DFT results

monoclinic Hf8C4N3 in No. 12
functional: r2SCAN
C44: 172 GPa
C55: 171 GPa
C66: 166 GPa
C15: 0.7 GPa
C25: 0.1 GPa
C35: 1.0 GPa

K5Y2Si4O13F in P21/m, F vacancy
functional: r2SCAN with HSE06 band edges
remark: further charges may be stable
emission bandwidth at 300 K for hole capture by a center of charge 0: 0.64 eV

orthorhombic Sc2Cu3 intermetallic in No. 43
functional: r2SCAN
450 nm reflectance: 41 %
550 nm reflectance: 57 %
633 nm reflectance: 67 %
650 nm reflectance: 68 %

Sr8SbAs5 in I-4, 121Sb Mössbauer spectrum
functional: r2SCAN+rVV10
Sb isomer shift δ (vs. InSb): 0.82 mm/s
Sb quadrupole coupling constant: -1.75 mm/s
electric field gradient (EFG) V_zz at antimony nuclei: 4.00 ×10²¹ V/m²
asymmetry parameter of the electric field gradient at Sb: 0.00

SiGe, Fe migration by the interstitial mechanism, ordered zinc-blende, charge +1, unpaired electrons: 3
functional: r2SCAN
remark: The search reached its limit of time before it had tried every likely hop, so a lower path is likelier than usual
migration energy E_m for 3D transport: 0.61 eV

hexagonal hafnium niobium aluminum carbide HfNb2AlC2 in No. 194
functional: r2SCAN
C11: 390 GPa
C12: 100 GPa
C13: 122 GPa
C33: 334 GPa
C44: 156 GPa

rhombohedral Pb2TeS in No. 166
functional: r2SCAN+rVV10
electric field gradient (EFG) V_zz at lead nuclei: -0.57 ×10²¹ V/m²
asymmetry parameter of the electric field gradient at Pb: 0.00
electric field gradient (EFG) V_zz at tellurium nuclei: 7.28 ×10²¹ V/m²
asymmetry parameter of the electric field gradient at Te: 0.00
electric field gradient (EFG) V_zz at sulfur nuclei: -2.20 ×10²¹ V/m²
asymmetry parameter of the electric field gradient at S: 0.00

BaPdAgSb2 in P4/nmm
functional: r2SCAN+rVV10
G-modulus: 29.8 GPa
Young's modulus E: 78.5 GPa
Poisson's ratio: 0.32
volumetric mass density: 7.82 g/cm³
bulk modulus: 71.2 GPa
universal anisotropy index A^U: 0.16

hexagonal lutetium niobium boride LuNbB4 in No. 191
functional: r2SCAN
enthalpy of formation: -0.9 eV/atom

monoclinic calcium scandium zirconium nitride CaSc3Zr2N6 in No. 12
functional: r2SCAN
Fermi-level density of states: 0.14 per eV per atom

triclinic CaEuP2O7 in No. 2
functional: r2SCAN
valence band edge splitting ΔE_v between spin channels: 4.83 eV
absolute difference between majority- and minority-spin CBM energies: 0.18 eV

L12 Ni3In(110) surface, terminated by half a layer of Ni over NiIn
functional: r2SCAN
vertical relaxation of surface nickel (negative towards the centre of the slab): -0.36 Å